Computed values

With r²SCAN, we obtain for LiSrAgGeS4 in I-4 an electrons per atom (filled shells, Ag 4d) of 9.8, a band centre from the valence band top (filled shells, Ag 4d) of -3.46 eV, an electrons per atom (filled shells, Ge 4s) of 1.2, a band centre from the valence band top (filled shells, Ge 4s) of -10.73 eV, an electrons per atom (filled shells, Ge 4p) of 2.2 and an electrons per atom (filled shells, S 3p) of 4.9.
Calculations on Co4Sb3As in Pmm2 with r²SCAN yield an electrons per atom (filled shells, Co 3d) of 8.0, a band centre from the Fermi level (filled shells, Co 3d) of -1.78 eV, an electrons per atom (filled shells, Sb 5s) of 1.6, a band centre from the Fermi level (filled shells, Sb 5s) of -10.00 eV, an electrons per atom (filled shells, Sb 5p) of 3.4 and a band centre from the Fermi level (filled shells, Sb 5p) of -4.02 eV.